DFT results

Hf3P4 in P4/nmm by r2SCAN+rVV10 => atomic volume 17 Å³/atom
MoFeIrPb in R3m by r2SCAN (remark: doubtful) => atomic volume 16 Å³/atom